crystal & symmetry & theory & result \\
\hline
CsRbTiO3 & C2/c & r2SCAN meta-GGA & mean Bader basin volume (Cs) 33.9 Å³; mean Bader basin volume (Rb) 23.8 Å³; mean Bader basin volume (Ti) 7.8 Å³; mean Bader basin volume (O) 16.8 Å³ \\
triclinic C32H22F10N2O6 & No. 2 & r2SCAN+rVV10 & mean Bader basin volume (C) 8.6 Å³; mean Bader basin volume (H) 6.0 Å³; mean Bader basin volume (O) 16.8 Å³; mean Bader basin volume (N) 13.4 Å³; mean Bader basin volume (F) 15.3 Å³ \\
orthorhombic Y3CmV4O16 & No. 21 & r2SCAN meta-GGA & mean Bader basin volume (Y) 12.1 Å³; mean Bader basin volume (Cm) 16.1 Å³; mean Bader basin volume (V) 7.4 Å³; mean Bader basin volume (O) 15.2 Å³ \\
SrPt2SnBi & P21/m & r2SCAN+rVV10 & mean Bader basin volume (Sr) 19.4 Å³; mean Bader basin volume (Pt) 27.1 Å³; mean Bader basin volume (Sn) 20.5 Å³; mean Bader basin volume (Bi) 26.1 Å³ \\
rhombohedral LaAu4InAl2 & No. 166 & r2SCAN meta-GGA & mean Bader basin volume (La) 21.9 Å³; mean Bader basin volume (Au) 27.2 Å³; mean Bader basin volume (In) 18.3 Å³; mean Bader basin volume (Al) 8.7 Å³ \\
triclinic Tl2Se2O5 & No. 1 & r2SCAN meta-GGA & mean Bader basin volume (Tl) 32.8 Å³; mean Bader basin volume (Se) 17.4 Å³; mean Bader basin volume (O) 16.7 Å³ \\
monoclinic La4RhSi & No. 15 & r2SCAN meta-GGA & mean Bader basin volume (La) 28.6 Å³; mean Bader basin volume (Rh) 25.9 Å³; mean Bader basin volume (Si) 33.9 Å³ \\
orthorhombic SrI2 & No. 62 & r2SCAN+rVV10 & mean Bader basin volume (Sr) 20.7 Å³; mean Bader basin volume (I) 52.0 Å³ \\
orthorhombic BaInBi3 & No. 31 & r2SCAN+rVV10 & mean Bader basin volume (Ba) 30.2 Å³; mean Bader basin volume (In) 29.1 Å³; mean Bader basin volume (Bi) 39.5 Å³ \\
Hf2TiN & Immm & r2SCAN meta-GGA & mean Bader basin volume (Hf) 19.3 Å³; mean Bader basin volume (Ti) 14.3 Å³; mean Bader basin volume (N) 12.0 Å³ \\
cubic K4CaPu3O12 & No. 229 & r2SCAN+U & mean Bader basin volume (K) 18.3 Å³; mean Bader basin volume (Ca) 12.0 Å³; mean Bader basin volume (Pu) 13.7 Å³; mean Bader basin volume (O) 15.2 Å³ \\
monoclinic Lu2Ge2O7 & No. 12 & r2SCAN meta-GGA & mean Bader basin volume (Lu) 12.6 Å³; mean Bader basin volume (Ge) 7.3 Å³; mean Bader basin volume (O) 15.6 Å³ \\
Ra2MnSi2O7 & P-421m & r2SCAN+U & mean Bader basin volume (Ra) 28.3 Å³; mean Bader basin volume (Mn) 13.3 Å³; mean Bader basin volume (Si) 2.9 Å³; mean Bader basin volume (O) 17.1 Å³ \\
tetragonal SrRuO3 & No. 140 & r2SCAN meta-GGA & mean Bader basin volume (Sr) 15.4 Å³; mean Bader basin volume (Ru) 10.4 Å³; mean Bader basin volume (O) 11.6 Å³ \\
NaLiAlTi(PO4)3 & C2 & r2SCAN meta-GGA & mean Bader basin volume (Na) 9.3 Å³; mean Bader basin volume (Li) 3.6 Å³; mean Bader basin volume (Al) 3.2 Å³; mean Bader basin volume (Ti) 6.7 Å³; mean Bader basin volume (P) 2.7 Å³; mean Bader basin volume (O) 15.6 Å³ \\
orthorhombic Ba3GeSe5 & No. 62 & r2SCAN+rVV10 & mean Bader basin volume (Ba) 27.7 Å³; mean Bader basin volume (Ge) 14.1 Å³; mean Bader basin volume (Se) 36.0 Å³ \\
monoclinic Na2CrSiO4(CO3) & No. 11 & r2SCAN+U & mean Bader basin volume (Na) 8.4 Å³; mean Bader basin volume (Cr) 7.0 Å³; mean Bader basin volume (Si) 2.8 Å³; mean Bader basin volume (C) 3.4 Å³; mean Bader basin volume (O) 16.0 Å³ \\
rhombohedral Ni3Rh3Se8 & No. 166 & r2SCAN meta-GGA & mean Bader basin volume (Ni) 13.1 Å³; mean Bader basin volume (Rh) 15.0 Å³; mean Bader basin volume (Se) 21.7 Å³ \\
triclinic C14H14FNO2 & No. 2 & r2SCAN+rVV10 & mean Bader basin volume (C) 8.6 Å³; mean Bader basin volume (H) 6.5 Å³; mean Bader basin volume (O) 17.7 Å³; mean Bader basin volume (N) 11.2 Å³; mean Bader basin volume (F) 15.4 Å³ \\
orthorhombic YBiO3 & No. 62 & r2SCAN meta-GGA & mean Bader basin volume (Y) 12.4 Å³; mean Bader basin volume (Bi) 18.8 Å³; mean Bader basin volume (O) 14.7 Å³ \\
orthorhombic Mg14TiCu & No. 38 & r2SCAN meta-GGA & mean Bader basin volume (Mg) 15.7 Å³; mean Bader basin volume (Ti) 57.0 Å³; mean Bader basin volume (Cu) 49.1 Å³ \\
tetragonal NbZnAl2 & No. 119 & r2SCAN meta-GGA & mean Bader basin volume (Nb) 19.4 Å³; mean Bader basin volume (Zn) 17.0 Å³; mean Bader basin volume (Al) 13.0 Å³ \\
monoclinic V6O11F & No. 5 & r2SCAN+U & mean Bader basin volume (V) 7.0 Å³; mean Bader basin volume (O) 11.5 Å³; mean Bader basin volume (F) 11.0 Å³ \\
monoclinic TiTa6Mo2 & No. 12 & r2SCAN meta-GGA & mean Bader basin volume (Ti) 11.2 Å³; mean Bader basin volume (Ta) 17.8 Å³; mean Bader basin volume (Mo) 19.2 Å³ \\
monoclinic Y6C3Te2 & No. 12 & r2SCAN meta-GGA & mean Bader basin volume (Y) 17.8 Å³; mean Bader basin volume (C) 22.9 Å³; mean Bader basin volume (Te) 41.5 Å³ \\
tetragonal CaHfIr2 & No. 123 & r2SCAN meta-GGA & mean Bader basin volume (Ca) 12.4 Å³; mean Bader basin volume (Hf) 11.8 Å³; mean Bader basin volume (Ir) 25.0 Å³ \\
CdSnF6 & R-3 & r2SCAN meta-GGA & mean Bader basin volume (Cd) 14.3 Å³; mean Bader basin volume (Sn) 9.2 Å³; mean Bader basin volume (F) 15.9 Å³ \\
orthorhombic BaAg3In2 & No. 63 & r2SCAN meta-GGA & mean Bader basin volume (Ba) 30.2 Å³; mean Bader basin volume (Ag) 25.1 Å³; mean Bader basin volume (In) 24.0 Å³ \\
KRaAsS4 & P21/m & r2SCAN+rVV10 & mean Bader basin volume (K) 22.6 Å³; mean Bader basin volume (Ra) 30.2 Å³; mean Bader basin volume (As) 14.0 Å³; mean Bader basin volume (S) 34.3 Å³ \\
orthorhombic IrSe2 & No. 62 & r2SCAN meta-GGA & mean Bader basin volume (Ir) 17.6 Å³; mean Bader basin volume (Se) 21.0 Å³ \\
monoclinic CaMg2I6 & No. 12 & r2SCAN+rVV10 & mean Bader basin volume (Ca) 14.1 Å³; mean Bader basin volume (Mg) 6.6 Å³; mean Bader basin volume (I) 49.8 Å³ \\
monoclinic Nb2CuAs & No. 11 & r2SCAN meta-GGA & mean Bader basin volume (Nb) 15.2 Å³; mean Bader basin volume (Cu) 13.8 Å³; mean Bader basin volume (As) 18.4 Å³ \\